Computed values

Task: estimate the r2SCAN+U result for NaV(AsO4)(CO3) (P2_1).
Answer: electric field gradient (EFG) Vzz at sodium nuclei 1.32 ×10²¹ V/m², asymmetry parameter of the electric field gradient at Na 0.92, abs(CQ) for Na 3.32 MHz, highest nuclear quadrupole resonance frequency of sodium 1.88 MHz, electric field gradient (EFG) Vzz at vanadium nuclei 6.94 ×10²¹ V/m² and asymmetry parameter of the electric field gradient at V 0.28